Sn2SiGeO8 (Cmmm) by GGA-PBEsol → cell volume 248.1 Å³, number of atoms in the cell 24
TlAgTe2 (P-4m2) by r²SCAN → unit cell volume (Z = 1) 141.1 Å³